Simulation summary

Holes in orthorhombic AgYBaSe2S (Cmcm, orthorhombic) was studied in r2SCAN+SOC, where its peak relaxation-time-normalized power factor at 300 K equals 4.7 ×10¹⁰ W/(m K² s), its peak relaxation-time-normalized power factor at 600 K equals 17 ×10¹⁰ W/(m K² s) and its peak relaxation-time-normalized power factor at 900 K equals 31 ×10¹⁰ W/(m K² s). Within GAM, orthorhombic Rb3KH4Po4 (Imm2, orthorhombic) is found to have an atomic volume of 36 Å³ per atom. trigonal NaCmF4 (P3, trigonal) was studied in r2SCAN, where its spin splitting between the valence band edges equals 0.05 eV and its CBM offset between the two spin channels equals 0.09 eV. monoclinic AgBSe2 (C2/c, monoclinic) was studied in r2SCAN, where its atomic volume equals 19 Å³ per atom. Within r2SCAN, CdIn2S4 (Fd-3m) is found to have a specific heat c at T = 300 K of 0.346 J g⁻¹ K⁻¹. trigonal TlIn2B3O9 (P-3c1, trigonal) was studied in G₀W₀@r2SCAN, where its calculated G₀W₀ gap equals 4.18 eV. Within r2SCAN+rVV10, the cubic NaBr(100)/tetragonal ZnSnAs2(100) interface is found to have a work of separation per unit area of 0.348 J m⁻², a shortest distance across the interface of 2.99 Å and an interface dipole of -0.533 eV. spinel ZFO (Fd-3m, cubic) (at 600 kelvin) was studied in r2SCAN+U, where its cubic anharmonic force as a percentage of the harmonic force at classical thermal displacements equals 24, its percentage contribution of four-phonon processes to the scattering of heat-carrying phonons equals 12 and its off-diagonal contribution to lattice thermal conductivity in percent equals 8. barite-type barium selenate was studied in diffusion Monte Carlo on cohesion (with LDA's fixed nodes, against r2SCAN), where its change in cohesive energy on going from DFT to diffusion QMC equals -0.07 eV per atom. LiRhS2 (P-3m1) was studied in PBEsol+DMFT, where its maximum PM-phase persistent d-shell moment equals 0.000 μB and its largest unscreened (instantaneous) d-shell local moment equals 1.159 μB. Within SevenNet-l3i5 (machine-learned potential), La substituting for Y in Y2AgNi3Ge4 (C222) (1 in 6) is found to have a substitutional energy of -0.2 eV. trigonal Pb3SiO8 (P3221, trigonal) was studied in r2SCAN, where its net magnetic moment μ equals 0.0 μB per atom. monoclinic Al4P6S18 (C2, monoclinic) was studied in Boltzmann equation in r2SCAN+rVV10, where its fraction of the phonon thermal conductivity carried by interband tunneling at 300 K (r2SCAN BTE) equals 4.35 %, its ratio of κL in the most conductive direction to that in the least conductive at 300 K (Boltzmann transport, r²SCAN) equals 3.94, its smallest principal value of the lattice thermal conductivity tensor at 300 K from r²SCAN with van der Waals interactions equals 2.01 W/m·K, its mean relative phonon linewidth at 300 K (dispersion-corrected r2SCAN) equals 1.4 % and its mean κ_lat at T = 300 K obtained by solving the phonon Boltzmann equation with r2SCAN force constants equals 5.95 W/m·K. the 1:2 ordered perovskite Ba3MgNb2O9(01-11)/hexagonal WSe2(0001) interface, fit 2 was studied in r2SCAN+rVV10, where its work of separation per unit area equals 0.524 J m⁻², its shortest distance across the interface equals 3.00 Å and its interface dipole equals 0.378 eV. C5H5ClN2 (P21/c) was studied in r2SCAN+rVV10, where its main component Vzz of the EFG tensor at Cl equals 34.3 ×10²¹ V/m², its asymmetry parameter of the electric field gradient at Cl equals 0.10, its unsigned quadrupole coupling constant (QCC) of Cl equals 67.8 MHz and its highest Cl NQR frequency equals 33.9 MHz. tetragonal PuAgRb2Cl6 (I4/m, tetragonal) was studied in r2SCAN+U, where its calculated E_gap equals 2.0 eV. Within r2SCAN, monoclinic CdRbAsO4 (P21/m, monoclinic) is found to have a ΔEf of -1.6 eV per atom. Within r2SCAN, the Au3In/c-BN(001) interface is found to have an interfacial energy per unit area (γ_int) of 4.87 J m⁻². Within r2SCAN+rVV10, monoclinic Sc5GeTe5 (C2/m, monoclinic) is found to have a plasma frequency of 2.51 eV, a √⟨v_F²⟩ of 4.85 ×10⁵ m/s, a ρλ of 38.8 ×10⁻¹⁶ Ω m², a lowest free-carrier plasma energy of 2.34 eV, a largest intraband plasma frequency of 2.81 eV and a best-axis ρλ of 32.1 ×10⁻¹⁶ Ω m². orthorhombic Pd3Mn5 (Cmmm, orthorhombic) was studied in r2SCAN, where its ΔEf equals -0.4 eV per atom. Ag3VS4 (P-43m) was studied in r2SCAN+rVV10 and r2SCAN, where its frequency of the strongest IR mode equals 393 cm⁻¹, its band strength A of the most intense IR absorption equals 603 km/mol, its sum of infrared (IR) band intensities equals 658 km/mol and its highest polar LO phonon frequency equals 404 cm⁻¹. Within r2SCAN+rVV10, hexagonal Ag2Sr2SbP (P-6m2, hexagonal) is found to have a distance between the nearest silver and phosphorus atoms of 2.65 Å, a distance between the nearest silver and antimony atoms of 2.65 Å and a distance between the nearest strontium and silver atoms of 3.32 Å. rhombohedral PdK2Te3O12 (R-3m, rhombohedral) was studied in r2SCAN, where its Te 5p orbital occupancy per atom equals 1.3, its occupied Te 5p band center relative to the valence band maximum equals -6.21 eV, its O 2p orbital occupancy per atom equals 5.0 and its occupied O 2p band center relative to the valence band maximum equals -2.94 eV. Within r2SCAN, double perovskite IrSm2NaO6 is found to have a 46 component of the elastic stiffness tensor in Voigt notation of -4.2 GPa.